Computed values

Compound  Space group  Functional  Result  measured
rubidium hafnium oxide Rb4HfO4  P-1, No. 2  r2SCAN shifted to the HSE06 gap  refractive index at long wavelengths 1.67; electronic permittivity 2.80; refractive index at 589 nm 1.70; birefringence at long wavelengths 0.010; birefringence at 589 nm 0.011; Abbe number 40  -
Bi2(SO4)3  R-3, No. 148  r2SCAN shifted to the HSE06 gap  refractive index at long wavelengths 1.69; electronic permittivity 2.87; refractive index at 589 nm 1.72; birefringence at long wavelengths 0.014; birefringence at 589 nm 0.015; Abbe number 38  -
lithium calcium thorium arsenide Li4Ca2ThAs4  Immm, No. 71  r2SCAN shifted to the HSE06 gap  refractive index at long wavelengths 3.25; electronic permittivity 10.5; refractive index at 589 nm 3.71; birefringence at long wavelengths 0.294; birefringence at 589 nm 0.406; onset of direct absorption at 1 per μm 0.99 eV  -
natisite-type Na2TiGeO5  -  r2SCAN shifted to the HSE06 gap  refractive index at long wavelengths 1.75; electronic permittivity 3.08; refractive index at 589 nm 1.78; birefringence at long wavelengths 0.047; birefringence at 589 nm 0.047; Abbe number 40  -
Mg3P2  R-3c  r2SCAN shifted to the HSE06 gap  refractive index at long wavelengths 2.73; electronic permittivity 7.43; refractive index at 589 nm 3.02; birefringence at long wavelengths 0.021; birefringence at 589 nm 0.042; onset of direct absorption at 1 per μm 2.54 eV  -
potassium indium chloride KIn3Cl6  P2_1/c, No. 14  r2SCAN+rVV10 shifted to the HSE06 gap  refractive index at long wavelengths 1.93; electronic permittivity 3.74; refractive index at 589 nm 2.00; birefringence at long wavelengths 0.019; birefringence at 589 nm 0.029; Abbe number 18  -
Li9NS3  Pm-3m  r2SCAN shifted to the HSE06 gap  refractive index at long wavelengths 2.02; electronic permittivity 4.08; refractive index at 589 nm 2.08; Abbe number 22; onset of direct absorption at 1 per μm 3.69 eV; theoretical onset above band gap 0.19 eV  -
TcOF3  P2_12_12_1, No. 19  r2SCAN shifted to the HSE06 gap  refractive index at long wavelengths 2.95; electronic permittivity 8.72; birefringence at long wavelengths 1.494; birefringence at 589 nm 0.337; onset of direct absorption at 1 per μm 1.56 eV; theoretical onset above band gap 0.03 eV  -
CsTlSiSe3  P-1  r2SCAN+rVV10 shifted to the HSE06 gap  refractive index at long wavelengths 2.34; electronic permittivity 5.49; refractive index at 589 nm 2.52; birefringence at long wavelengths 0.202; birefringence at 589 nm 0.249; Abbe number 9.1  -
indium tin chloride InSnCl3  R3c, No. 161  r2SCAN+rVV10 shifted to the HSE06 gap  refractive index at long wavelengths 2.16; electronic permittivity 4.68; refractive index at 589 nm 2.28; birefringence at long wavelengths 0.073; birefringence at 589 nm 0.109; Abbe number 13  -
PrAsTe  Pnma, No. 62  r2SCAN+rVV10 shifted to the HSE06 gap  refractive index at long wavelengths 4.12; electronic permittivity 17.0; refractive index at 589 nm 4.19; birefringence at long wavelengths 0.461; birefringence at 589 nm 0.927; onset of direct absorption at 1 per μm 0.51 eV  -
K2NaScBi2  Ibam  r2SCAN+rVV10 shifted to the HSE06 gap  refractive index at long wavelengths 2.67; electronic permittivity 7.14; refractive index at 589 nm 3.44; birefringence at long wavelengths 0.233; birefringence at 589 nm 0.904; onset of direct absorption at 1 per μm 1.77 eV  -
BaNiF5  P212121  r2SCAN+U shifted to the HSE06 gap  refractive index at long wavelengths 1.67; electronic permittivity 2.79; refractive index at 589 nm 1.72; birefringence at long wavelengths 0.046; birefringence at 589 nm 0.065; Abbe number 17  -
Ga2Te2Se  Cc  r2SCAN+rVV10 shifted to the HSE06 gap  refractive index at long wavelengths 2.85; electronic permittivity 8.10; refractive index at 589 nm 3.25; birefringence at long wavelengths 0.051; birefringence at 589 nm 0.143; onset of direct absorption at 1 per μm 2.21 eV  -
C20H15N3O2  P-1  r2SCAN+rVV10 shifted to the HSE06 gap  refractive index at long wavelengths 1.85; electronic permittivity 3.44; refractive index at 589 nm 1.94; birefringence at long wavelengths 0.364; birefringence at 589 nm 0.417; Abbe number 13  -
bismuth iridium oxide Bi6IrO12  R-3, No. 148  r2SCAN shifted to the HSE06 gap  refractive index at long wavelengths 2.90; electronic permittivity 8.43; refractive index at 589 nm 2.43; birefringence at long wavelengths 0.147; birefringence at 589 nm 0.769; onset of direct absorption at 1 per μm 1.57 eV  -
InSnBr2Cl  Imm2, No. 44  r2SCAN+rVV10 shifted to the HSE06 gap  refractive index at long wavelengths 2.65; electronic permittivity 7.00; refractive index at 589 nm 2.77; birefringence at long wavelengths 0.391; birefringence at 589 nm 0.186; onset of direct absorption at 1 per μm 1.09 eV  -
CdPdO3  R-3  r2SCAN shifted to the HSE06 gap  refractive index at long wavelengths 2.72; electronic permittivity 7.40; refractive index at 589 nm 3.05; birefringence at long wavelengths 0.112; birefringence at 589 nm 0.111; onset of direct absorption at 1 per μm 2.64 eV  -
Li2MnGeCl6  R3, No. 146  r2SCAN+U shifted to the HSE06 gap  refractive index at long wavelengths 1.94; electronic permittivity 3.78; refractive index at 589 nm 2.00; birefringence at long wavelengths 0.003; birefringence at 589 nm 0.001; Abbe number 22  -
C6H2CdN2O4  P2_1/c, No. 14  r2SCAN+rVV10 shifted to the HSE06 gap  refractive index at long wavelengths 1.82; electronic permittivity 3.32; refractive index at 589 nm 1.87; birefringence at long wavelengths 0.289; birefringence at 589 nm 0.322; Abbe number 24  -
Cu4MnSi2S7  C2, No. 5  r2SCAN shifted to the HSE06 gap  refractive index at long wavelengths 2.56; electronic permittivity 6.54; refractive index at 589 nm 2.73; birefringence at long wavelengths 0.027; birefringence at 589 nm 0.052; onset of direct absorption at 1 per μm 2.73 eV  -
bismuth scandium oxide BiScO3  R3m, No. 160  r2SCAN shifted to the HSE06 gap  refractive index at long wavelengths 2.17; electronic permittivity 4.69; refractive index at 589 nm 2.23; birefringence at long wavelengths 0.028; birefringence at 589 nm 0.040; Abbe number 25  -
LiGaZrCl6  P-31c  r2SCAN+rVV10 shifted to the HSE06 gap  refractive index at long wavelengths 1.97; electronic permittivity 3.89; refractive index at 589 nm 2.07; birefringence at long wavelengths 0.026; birefringence at 589 nm 0.042; Abbe number 12  -
Li2V2(PO4)3  P2_1/c, No. 14  r2SCAN+U shifted to the HSE06 gap  refractive index at long wavelengths 1.96; electronic permittivity 3.83; refractive index at 589 nm 1.24; birefringence at long wavelengths 0.175; birefringence at 589 nm 0.581; onset of direct absorption at 1 per μm 1.66 eV  -
C10H10N12O2Zn  P21/c  r2SCAN+rVV10 shifted to the HSE06 gap  refractive index at long wavelengths 1.80; electronic permittivity 3.24; refractive index at 589 nm 1.85; birefringence at long wavelengths 0.486; birefringence at 589 nm 0.548; Abbe number 22  -
CdCr2Se4 spinel  -  r2SCAN shifted to the HSE06 gap  refractive index at long wavelengths 2.97; electronic permittivity 8.84; refractive index at 589 nm 3.79; onset of direct absorption at 1 per μm 1.96 eV; theoretical onset above band gap 0.70 eV; onset of direct absorption at 10 per μm 2.22 eV  refractive index = 3.02 (spinel, 298 K), electronic permittivity = 9 (spinel, 79 K)
SrCa(O2)2  C2  r2SCAN shifted to the HSE06 gap  refractive index at long wavelengths 1.73; electronic permittivity 2.99; refractive index at 589 nm 1.75; birefringence at long wavelengths 0.185; birefringence at 589 nm 0.198; Abbe number 49  -
CuAlI2Cl2  C2, No. 5  r2SCAN+rVV10 shifted to the HSE06 gap  refractive index at long wavelengths 1.89; electronic permittivity 3.58; refractive index at 589 nm 1.94; birefringence at long wavelengths 0.039; birefringence at 589 nm 0.043; Abbe number 28  -
C16H12CdCl2N4O2  C2/c, No. 15  r2SCAN+rVV10 shifted to the HSE06 gap  refractive index at long wavelengths 1.86; electronic permittivity 3.45; refractive index at 589 nm 1.92; birefringence at long wavelengths 0.387; birefringence at 589 nm 0.452; Abbe number 18  -
C10H6Ag2N10O6  C2/c, No. 15  r2SCAN+rVV10 shifted to the HSE06 gap  refractive index at long wavelengths 1.96; electronic permittivity 3.85; refractive index at 589 nm 2.24; birefringence at long wavelengths 0.391; birefringence at 589 nm 0.466; onset of direct absorption at 1 per μm 2.04 eV  -
rubidium samarium cadmium chloride RbSmCdCl6  P-31c, No. 163  r2SCAN+rVV10 shifted to the HSE06 gap  refractive index at long wavelengths 1.68; electronic permittivity 2.81; refractive index at 589 nm 1.70; birefringence at long wavelengths 0.016; birefringence at 589 nm 0.018; Abbe number 39  -
C28H16Cd2N4O8  P-1, No. 2  r2SCAN+rVV10 shifted to the HSE06 gap  refractive index at long wavelengths 1.85; electronic permittivity 3.43; refractive index at 589 nm 1.92; birefringence at long wavelengths 0.463; birefringence at 589 nm 0.558; Abbe number 15  -